Computed values

r2SCAN predicts that Ni$_{7}$Pt$_{5}$ (space group P2) has a total spin moment of 7.39 μB per formula unit. r2SCAN gives Ag$_{2}$GaAlS$_{4}$ (space group I$\bar{4}$) a total spin moment per formula unit of 0.00 μB. r2SCAN predicts that Ni4GaGe (space group Pmn21) has a magnetic moment of 0.00 μB per formula unit. LDA predicts that CdMnSeTe (space group Cm) (remark: another spin order may be lower) has a net moment of 5.0 μB per formula unit. r2SCAN predicts that β-brass (CuZn) has a net moment of 0.00 μB/formula unit. rev-vdW-DF2+SOC predicts that VMo$_{2}$PtTe$_{8}$ (space group P2/m) (remark: another spin order may be lower) has a net moment per formula unit of 1.57 μB. r²SCAN+rVV10 predicts that CaY2Te4 (space group R-3m) has a total magnetic moment per formula unit of 0.00 μB. r2SCAN gives dimagnesium silicate (space group R$\bar{3}$) a net magnetic moment of 0.00 μB per formula unit. PBE gives HfPtSn (space group F-43m) a net moment of 0.00 μB/formula unit. PBE gives ZrPd$_{2}$Zn (space group Fm$\bar{3}$m) a total magnetic moment of 0.00 μB per formula unit. r2SCAN predicts that MgMo$_{2}$CH$_{4}$ (space group R$\bar{3}$m) has a net moment of 0.00 μB/formula unit. r2SCAN predicts that α-sodium metathioantimonite has a magnetic moment of 0.00 μB/formula unit. HSE06 predicts that Cu$_{2}$SiSe$_{2}$S (space group Cc) has a total spin moment of 0.00 μB/formula unit. r²SCAN+rVV10 gives Cs3Rb3Se2S4 (space group P-62m) a net moment of 0.00 μB/formula unit. optB86b-vdW gives SnVS$_{2}$Te$_{2}$ (space group P$\bar{6}$m2) (remark: another spin order may be lower) a magnetic moment of 0.82 μB per formula unit. r²SCAN+U predicts that FeThI$_{4}$Br$_{2}$ (space group C2/m) has a magnetic moment of 0.00 μB per formula unit. r2SCAN predicts that CuAu$_{2}$F$_{6}$ (space group C2/c) has a total magnetic moment of 0.00 μB/formula unit. r²SCAN+U gives Ba$_{16}$CrV$_{7}$F$_{48}$ (space group P$\bar{1}$) (remark: the magnetic order is undecided) a net moment of 1.00 μB per formula unit. PBE predicts that D019 Co3Pt (space group P63/mmc) has a magnetic moment of 5.69 μB/formula unit. r2SCAN predicts that Ra$_{2}$LuRuO$_{6}$ (space group Fm$\bar{3}$m) has a total magnetic moment of 0.00 μB per formula unit. r2SCAN predicts that V$_{2}$Rh$_{3}$In (space group P4/mmm) has a magnetic moment of 0.00 μB per formula unit. LDA gives Nb$_{2}$VS$_{2}$Se$_{4}$ (space group P3m1) a net moment of 0.40 μB per formula unit. r2SCAN predicts that LiGa$_{2}$Al (space group P4/mmm) has a magnetic moment per formula unit of 0.00 μB. r2SCAN predicts that Li$_{9}$Y (space group P4/mmm) has a net magnetic moment of 0.00 μB per formula unit.